Within MACE-MPA-0 (machine-learned potential), In₃AlAs₂Sb₂ [P3m1, No. 156] is found to have a cell volume of 248.9 Å³ and a number of atoms in the cell of 8.
Within r²SCAN, magnesium rhodium germanide (Mg₂Rh₃Ge₂) [R3m, No. 160] is found to have a cell volume (hexagonal axes, 21 atoms) of 323.8 Å³.
Mg2ZnO3 [Immm] was studied in GGA-PBE, where its cell volume equals 117.7 Å³, its number of atoms in the cell equals 12 and its volume per atom equals 9.804 Å³.
potassium lanthanum telluride (KLaTe₂) [R3̄m, No. 166] was studied in r2SCAN+rVV10, where its cell volume (hexagonal axes) equals 460.6 Å³ and its number of atoms in the cell equals 12.
the V-Cr-Rh compound V₂CrRh₅ [Cm, No. 8] was studied in r²SCAN (remark: doubtful), where its cell volume (Z = 4) equals 431.7 Å³.
the W-Al compound WAl [P4/mmm, No. 123] was studied in optB88-vdW, where its cell volume (Z = 1) equals 30.95 Å³.
Within GGA-PBEsol, the Ti-Pt-Al compound TiPt₃Al₅ [Imm2, No. 44] is found to have a cell volume (18 atoms) of 311.7 Å³.
CuZnGa₂Si₃BN₈ [Pc, No. 7] was studied in HSE, where its cell volume (Z = 2) equals 308.8 Å³.
Within GGA-PBEsol, SnSi3C4 [P-43m] is found to have a cell volume of 92.53 Å³ and a number of atoms in the cell of 8.
bismuth gallium tantalum selenide (BiGaTa₂Se₈) [P2, No. 3] was studied in PBE+D3(BJ), where its cell volume equals 295.4 Å³ and its number of formula units Z equals 1.
YTaO4 [P-4m2] was studied in CHGNet 0.3.0 (machine-learned potential), where its cell volume equals 70.17 Å³, its number of atoms in the cell equals 6 and its volume per atom equals 11.70 Å³.
Within GGA-PBE, Cd₂SSe [P4̄m2, No. 115] is found to have a cell volume of 223.2 Å³ and a number of formula units Z of 2.
strontium titanate [P4mm, No. 99] was studied in rigid-ion Morse (force field) (remark: doubtful), where its cell volume (Z = 1) equals 60.36 Å³.
CsInF4 [P4/mmm] was studied in r²SCAN, where its cell volume equals 118.2 Å³ and its number of atoms in the cell equals 6.
Within MACE-MPA-0+D3(BJ) (machine-learned potential), lead strontium tin oxide (PbSrSn₂O₆) [Pmm2, No. 25] is found to have a cell volume of 138.0 Å³ and a number of atoms in the cell of 10.
manganese iron gallium nitride (MnFe₂GaN₄) [I4̄2m, No. 121] was studied in r²SCAN, where its cell volume equals 178.7 Å³ and its number of formula units Z equals 2.
Within CHGNet 0.3.0 (machine-learned potential), AlB2-type zirconium diboride is found to have a cell volume (3 atoms) of 30.97 Å³ and a volume per atom of 10.32 Å³.
Within r2SCAN+rVV10, copper protactinium telluride (Cu₃PaTe₄) [P4̄3m, No. 215] is found to have a cell volume of 224.8 Å³, a number of atoms in the cell of 8 and a volume per atom of 28.10 Å³.
Within r²SCAN, the Cr-Mn-Co compound CrMn₃Co₄ [I4/mmm, No. 139] is found to have a cell volume (Z = 2) of 189.9 Å³ and a volume per atom of 11.87 Å³.
Within GGA-PBE, tetragonal LaVO4 [I41/amd] is found to have a cell volume of 372.1 Å³ and a number of atoms in the cell of 24.
barium gold silicide (BaAuSi) [Pmmm, No. 47] was studied in r²SCAN, where its cell volume equals 164.3 Å³ and its number of atoms in the cell equals 6.
the Mo-Co-Rh-Cu compound Mo₂Co₃RhCu₂ [C222, No. 21] was studied in SevenNet-l3i5 (machine-learned potential), where its cell volume equals 200.4 Å³ and its number of atoms in the cell equals 16.
Pt3Au2Cu [P-3m1] was studied in EAM (force field), where its cell volume (Z = 1) equals 90.06 Å³ and its volume per atom equals 15.01 Å³.
USb2 [P4/nmm] was studied in DFT-LDA, where its cell volume (Z = 2) equals 150.8 Å³ and its volume per atom equals 25.14 Å³.
Within MACE-MPA-0 (machine-learned potential), Mg2Zn3O5 [Imm2] is found to have a cell volume of 245.9 Å³ and a number of formula units Z of 2.
Ba2Gd5H12 [I4/mmm] was studied in r²SCAN, where its cell volume equals 598.9 Å³ and its number of atoms in the cell equals 38.
Within PET-OMat-S (machine-learned potential), the Sc-Ru-Co compound Sc₄RuCo [I422, No. 97] is found to have a cell volume of 232.8 Å³ and a number of atoms in the cell of 12.
aluminum vanadium chloride (AlVCl₆) [R3̄, No. 148] was studied in r²SCAN, where its cell volume (hexagonal axes) equals 501.5 Å³ and its number of atoms in the cell equals 24.
Within PBE+D3(BJ), β-bismuth monoiodide is found to have a cell volume (Z = 8) of 630.9 Å³ and a volume per atom of 39.43 Å³.
orthorhombic cesium lead bromide was studied in vdW-DF2 (remark: it relaxed far from the starting structure), where its cell volume equals 863.8 Å³, its number of atoms in the cell equals 20 and its volume per atom equals 43.19 Å³.
Within PBE+D3(BJ), BiSbSeTe₂ [R3m, No. 160] is found to have a cell volume (hexagonal axes, 15 atoms) of 460.2 Å³ and a volume per atom of 30.68 Å³.
BiMn2O5 [Pbam] was studied in HSE, where its cell volume (Z = 4) equals 370.9 Å³.